* C18H10Cl2N2O2 in #2: r²SCAN+rVV10 shifted to the HSE06 gap calculated offset of the absorption onset above the band gap 0.05 eV, lowest photon energy with direct absorption coefficient α_dir ≥ 10 μm⁻¹ 1.96 eV, theoretical maximum power conversion efficiency of a 0.5 μm thick solar cell from direct absorption 19.1 %
* AgZn8Ga2 in C2/m: r2SCAN (remark: metallic, and in good metals electrons carry most of the heat) K/G 3.48, longitudinal elastic wave velocity (v_l) 3.78 km/s, transverse elastic wave velocity v_t 1.73 km/s, average sound velocity 1.94 km/s, θ_D 233 K, lower limit of lattice thermal conductivity 0.65 W/(m K)
* Na2SiP2 in Ibam: r²SCAN shifted to the HSE06 gap calculated offset of the absorption onset above the band gap 0.84 eV, lowest photon energy with direct absorption coefficient α_dir ≥ 10 μm⁻¹ 2.88 eV, direct optical absorption coefficient α at λ = 589 nm 0.057 per μm, theoretical maximum power conversion efficiency of a 0.5 μm thick solar cell from direct absorption 9.8 %
* Ca2PtAl in #160: r²SCAN+rVV10 (remark: metallic, and in good metals electrons carry most of the heat) K/G 4.14, longitudinal elastic wave velocity (v_l) 3.11 km/s, transverse elastic wave velocity v_t 1.33 km/s, average sound velocity 1.50 km/s, θ_D 146 K, lower limit of lattice thermal conductivity 0.34 W/(m K)